Computed values

Task: estimate the MACE-MPA-0 (machine-learned potential) result for ScBiIn2O6 (space group P-3m1).
Answer: unit cell volume (Z = 1) 144.7 Å³ and volume per atom 14.47 Å³